First-principles data

When CuC3N2H4Cl3 (space group P-1) is calculated with DFT-HSE06, the magnitude of the largest Cu magnetic moment within atomic spheres is 0.66 μB.

When FeP5O15 (space group P21/m, monoclinic) is calculated with DFT-HSE06, the magnitude of the largest Fe magnetic moment within atomic spheres is 4.12 μB and the magnitude of the largest O magnetic moment within atomic spheres is 0.39 μB.